First-principles data

r2SCAN meta-GGA gives CaScIn2 in P4/mmm a unit cell volume (Z = 1) of 98.92 Å³ and a volume per atom of 24.73 Å³. HSE06 hybrid DFT gives gamma′-AlNi₃ (remark: doubtful) a conventional cell volume (4 atoms) of 44.45 Å³. SOGGA11 predicts that Fe2CrMn in Fm-3m has a volume of the conventional unit cell of 190.3 Å³ and a number of formula units Z of 4. r2SCAN meta-GGA predicts that CuInS2 in P2/m has a unit cell volume of 176.3 Å³ and a number of formula units Z of 2. r2SCAN+rVV10 predicts that Ca₅Ge₃O₁₁ in P1̄, no. 2 has a cell volume of 511.1 Å³, a number of atoms in the cell of 38 and a volume per atom of 13.45 Å³. HSE06 hybrid DFT gives CuHf₆Te₂ in P6̄2m, no. 189 a volume of the unit cell of 186.4 Å³ and a number of atoms in the cell of 9. PET-OMat-S (machine-learned potential) predicts that Al₂MnV in F4̄3m, no. 216 has a unit cell volume of 208.3 Å³ and a number of atoms in the cell of 16. PET-MAD-S 1.6 (machine-learned potential) predicts that MgMo2S4 in Fd-3m has a cell volume V (56 atoms) of 1054 Å³. r2SCAN+U predicts that OsCrSr₂O₆ in P4/mcc, no. 124 has a conventional cell volume (Z = 2) of 238.4 Å³. DFT (PBEsol) predicts that HgSb₂F₈ in C2/m, no. 12 has a unit-cell volume (22 atoms) of 360.7 Å³. r2SCAN meta-GGA predicts that Zr2Ni4InGa in P-3m1 has a unit cell volume (8 atoms) of 121.3 Å³ and a volume per atom of 15.16 Å³. DFT (PBEsol) gives rock-salt SnTe in Fm-3m a unit cell volume (Z = 4) of 247.4 Å³ and a volume per atom of 30.92 Å³.